First-principles data

r2SCAN+rVV10 gives a (1 0 0)-oriented surface of Ba$_{3}$P$_{4}$ (No. 43) (terminated by P over P and Ba, from the bulk band edges) a surface ionization energy of 2.95 eV. r2SCAN+D3(BJ)-ATM predicts that a sheet of AsSBr (No. 11) (3 ML) has a surface ionization energy of 6.38 eV. r2SCAN+rVV10 gives a (0001)-oriented surface of MgSb$_{4}$Te$_{7}$ (No. 164) (terminated by Te over Sb, Te and Mg, from the bulk band edges) a surface ionization energy of 4.61 eV. HSE06 predicts that a (1 1 -2)-oriented surface of AsTeSe (No. 12) (terminated by AsTeSe over AsTeSe, from the bulk band edges) has a surface ionization energy of 4.99 eV. r2SCAN+D4 predicts that a (0 0 1)-oriented surface of LuInO$_{3}$ (No. 62) (d$_{slab}$ = 10.8 Å) has a surface ionization energy of 6.03 eV. r2SCAN gives the (011) surface of Cu3(AsO4)2 (P-1) (ending in Cu over O, from the bulk band edges) a surface ionization energy of 6.88 eV. HSE06 gives a (10-14)-oriented surface of KTlO$_{2}$ (No. 166) (terminated by O over KTl, from the bulk band edges) a surface ionization energy of 5.31 eV. HSE12 gives Sb at the Se position (Sb$_\text{Se}$) in a sheet of HgTeSe$_{2}$ (1 out of 24) (remark: doubtful) an ionization energy of 6.07 eV. HSE06 predicts that the (100) surface of AgScCr2O8 (I-4m2) (ending in O over O and AgScCr2O4, from the bulk band edges) has a surface ionization energy of 7.23 eV. HSE06 predicts that a (1 1 0)-oriented surface of Ba$_{3}$P$_{2}$O (No. 55) (terminated by 2 Ba over P, from the bulk band edges) has a surface ionization energy of 1.94 eV. r2SCAN gives a (1 0 5)-oriented surface of Ag$_{3}$Ga$_{2}$AlSe$_{6}$ (No. 82) (terminated by Ag over Se, Ag, AlSe, Se, GaSe, Ag, Se, Ag and AlSe, from the bulk band edges) a surface ionization energy of 5.68 eV. HSE06 gives the (01-12) surface of Sr4PdO6 (R-3c) (ending in half a plane of Sr over O, from the bulk band edges) a surface ionization energy of 2.97 eV.